When NiZnGe6N6 (Fm-3m) is calculated with PBEsol, the unit-cell volume is 1717 Å³, the number of atoms in the cell is 56 and the volume per atom is 30.66 Å³. When orthorhombic Au3Cu4 (Fmmm, #69) is calculated with SevenNet-0 (machine-learned potential), the unit-cell volume (28 atoms) is 409.6 Å³. We ran PET-MAD-S 1.6 (machine-learned potential) on tetragonal TiTa2Nb2Ru5 (P4/mmm, #123) and found that its unit-cell volume is 156.1 Å³ and its number of atoms in the cell is 10. We ran r2SCAN on monoclinic CsLi3Te2 (C2/m, #12) and found that its unit-cell volume is 733.9 Å³, its number of formula units Z is 4 and its volume per atom is 30.58 Å³. We ran PBEsol on AuGaSn2O6 (R3) and found that its unit-cell volume (hexagonal axes) is 359.0 Å³ and its number of atoms in the cell is 30. We ran SevenNet-l3i5 (machine-learned potential) on tetragonal VTiCN (I41md, #109) and found that its unit-cell volume (16 atoms) is 150.8 Å³. We ran HSE06 on orthorhombic YCu3O3 (Pnna, #52) and found that its unit-cell volume (Z = 8) is 765.0 Å³ and its volume per atom is 13.66 Å³. We ran PBEsol on orthorhombic LiInGa (Pmma, #51) and found that its unit-cell volume (12 atoms) is 227.6 Å³. When FeHfO3 (Pnma) is calculated with r2SCAN+U, the unit-cell volume (20 atoms) is 230.0 Å³. When monoclinic HfZrSi2 (P21/m, #11) is calculated with PET-OMat-S (machine-learned potential), the unit-cell volume (8 atoms) is 139.5 Å³ and the volume per atom is 17.44 Å³. We ran PBEsol on cubic Sr2Au6In (Fm-3m, #225) and found that its unit-cell volume is 832.1 Å³, its number of atoms in the cell is 36 and its volume per atom is 23.12 Å³. We ran PBEsol on trigonal Ga5AlSb6 (P3m1, #156) and found that its unit-cell volume (Z = 1) is 343.3 Å³.